Within GGA-PBEsol, wurtzite AlAs [P63mc] is found to have an absolute entropy at 298.15 K of 55.86 J/(mol K). As measured, AlAs (cubic, F-43m) has a standard entropy of 60.2 J/(mol K) (298 K).
B2CTe [I-42d] was studied in PET-OMAD-S (machine-learned potential), where its absolute entropy at 298.15 K equals 52.32 J/(mol K).
D019 YMg3 was studied in PET-OMAD-S (machine-learned potential), where its absolute entropy at 298.15 K equals 131.32 J/(mol K).
WC-type RuB was studied in r²SCAN, where its absolute entropy at 298.15 K equals 31.54 J/(mol K).
MgSnSe2 [R-3m] was studied in PET-OMAD-S (machine-learned potential), where its absolute entropy at 298.15 K equals 162.32 J/(mol K).
Within PET-OMAD-S (machine-learned potential), La2AsS [P4/mmm] is found to have an absolute entropy at 298.15 K of 156.72 J/(mol K).
CaO [P6_3/mmc] was studied in PET-OMAD-S (machine-learned potential), where its absolute entropy at 298.15 K equals 40.96 J/(mol K). In experiments on CaO (Fm-3m), the standard entropy is 38 J/(mol K) (298 K).
TaB2 [R-3m] was studied in r²SCAN, where its absolute entropy at 298.15 K equals 48.87 J/(mol K). Measurements on TaB2 (P6/mmm) find a standard entropy of 44.4 J/(mol K) (298 K).